DFT results

Task: estimate the r2SCAN-L result for TiMo2RuN4 (space group P-3m1).
Answer: volume of the conventional unit cell 79.87 Å³, number of formula units Z 1 and volume per atom 9.984 Å³